With r2SCAN meta-GGA, we obtain for a-Mg₀.₈Nb₀.₂O₁.₁₁N₀.₁₂ deposited on 1L MoTe₂ (remark: a learned potential made the glass; this method failed its lab check) an insulator density of 3.560 g/cc and an ion-clamped dielectric constant of the insulator of 3.523.
With r2SCAN meta-GGA, we obtain for Yb₂OsB₆ in Pbam an Yb 5d PDOS at EF (states/eV/Yb atom) of 0.11, an Yb 4f PDOS at EF (states/eV/Yb atom) of 3.00, an Os 5d PDOS at EF (states/eV/Os atom) of 0.29 and a B 2p PDOS at EF (states/eV/B atom) of 0.070.
With r2SCAN+rVV10, we obtain for a (0 0 1) slab of aluminium thiophosphate in P4̄2c (terminated by 2 S over AlP, from the bulk band edges) a surface EA of 3.50 eV.
Calculations on HfFe₆P₄ in P6̄m2 with r2SCAN meta-GGA yield a Hf 5d electron count per atom (filled states) of 3.2, an occupied Hf 5d band center relative to the Fermi level of -3.68 eV, a Fe 3d electron count per atom (filled states) of 6.9, an occupied Fe 3d band center relative to the Fermi level of -2.45 eV, a P 3p electron count per atom (filled states) of 3.7 and an occupied P 3p band center relative to the Fermi level of -5.46 eV.
With r2SCAN+SOC, we obtain for AgBi₃S₅ in C2/m (remark: The undoped crystal's own electrons and holes change the coefficient by 10 μV/K or more up to 10¹⁹ per cm³ at 600 K and up to 10²⁰ at 900 K, and the second set's often at heavier doping and lower temperature too. Those values, of which some even have their sign reversed, hang on the gap, and on giving electrons and holes the same relaxation time. r2SCAN usually makes a gap too narrow) an undoped electrical conductivity over relaxation time at 300 K of 0.0023 ×10¹⁸ per Ω m s, an undoped electrical conductivity over relaxation time at 600 K of 0.18 ×10¹⁸ per Ω m s and an undoped electrical conductivity over relaxation time at 900 K of 0.97 ×10¹⁸ per Ω m s.
Calculations on TiNbAl₂ in P4/mmm (superlattice, 1/1 stacking) with r2SCAN meta-GGA yield a density of states within about 0.4 eV of the Fermi energy of 0.631 states/eV per atom, a GH of 74.05 GPa, an E_Hill of 188.2 GPa, a C11 of 272.7 GPa, a C12 of 51.52 GPa and a C13 of 93.90 GPa.
Calculations on Ba₄ZrSe₆ in R3̄c with r2SCAN+rVV10 yield an energy above the convex hull of 0.0 meV/atom, an atomization energy per atom of 5.04 eV per atom and a mass per unit volume of 5.33 g/cc.
Calculations on Co₃Rh₄O₁₂ in Im3̄ with r2SCAN+U yield a magnetisation μ0M of 0.059 T and a spin polarisation at the Fermi level of -95 %.